DFT results

Ga<sub>2</sub>AsN in P-4m2, #115 was studied in r2SCAN+D3(BJ), where its volume of the unit cell (Z = 1) equals 65.76 Å³.